Calculations on a vacancy on the Si sublattice (V(Si)) in BaCuSi2P3 [P2_1/m] (growth conditions giving the lowest defect formation energy) with r2SCAN with HSE06 band edges (remark: further charges may be stable) yield a defect formation energy ΔHD,q (q = +2, EF = EV) of 1.29 eV, a defect formation energy ΔHD,q (q = +1, EF = EV) of 1.74 eV, a defect formation energy ΔHD,q (q = 0, EF = EV) of 1.89 eV, a defect formation energy ΔHD,q (q = -1, EF = EV) of 3.43 eV, a defect formation energy ΔHD,q (q = -2, EF = EV) of 4.51 eV and a defect formation energy ΔHD,q (q = -3, EF = EV) of 5.81 eV.
With r2SCAN with HSE06 band edges, we obtain for the H interstitial (H(i)) in SrMg2S3 [P-3m1] (growth conditions giving the lowest defect formation energy) a defect formation energy ΔHD,q (q = +1, EF = EV) of -0.13 eV, a defect formation energy ΔHD,q (q = 0, EF = EV) of 2.77 eV and a defect formation energy ΔHD,q (q = -1, EF = EV) of 4.04 eV.